DFT results

formula	symmetry	case	theory	result	experiment
(001)-oriented CaScBi surface	I4/mmm	-	DFT-r2SCAN	E_surf 0.4 J/m^2	-
Ca3V2O8 (calcium orthovanadate)	C2/m	-	DFT-r2SCAN	principal EFG component Vzz at the V site 1.49 ×10²¹ V/m²; (Vxx − Vyy)/Vzz at the V site 0.29; absolute value of the nuclear quadrupole coupling constant of vanadium 1.88 MHz; highest nuclear quadrupole resonance frequency of vanadium 0.399 MHz	-
C6H4S4	P21/c	at a pressure of 1.5 GPa	r2SCAN+D3(BJ)	maximum first-shell bond length around carbon 1.349 angstrom; volume change -8.459 %	-
anti-CdCl2-type Cs2O	R-3m	-	r2SCAN+rVV10	energy above the convex hull 0.0 meV/atom; crystal binding energy relative to isolated atoms 2.66 eV per atom; crystallographic density Dx 4.89 g/cm3	cohesive energy 173 kcal/mol, density 4.65 g/cm³
KSrNpCl6	P-31c	-	r2SCAN+U	magnetization 0.15 T	-
Ba4Au3Ge	Pmm2	-	DFT-r2SCAN	ε′(633 nm) -1.6; Im(ε) at 633 nm 11	-
Al6C3N2	R-3m	at 6 GPa	DFT-HSE06	computed Eg^dir 1.084 eV	-
Ba2ZnHfSe5	Cmc21	-	r2SCAN+rVV10	Pugh's ductility index (B/G) 1.86; P-wave velocity VP 3.55 km s⁻¹; transverse acoustic velocity 1.99 km s⁻¹; average sound velocity 2.21 km s⁻¹; ΘD 218 K; amorphous limit of the lattice thermal conductivity 0.46 W/(m·K)	-